{"compound": "InLiSe2", "space_group": "Pna21, no. 33", "method": "r2SCAN", "hydrostatic piezoelectric strain constant [pC/N]": 0.7, "lowest principal piezoelectric d coefficient (E ∥ polar axis) [pC/N]": -4.0, "highest piezoelectric charge constant in shear [pC/N]": 10.2, "maximum thickness-shear electromechanical coupling coefficient k² [%]": 2.0}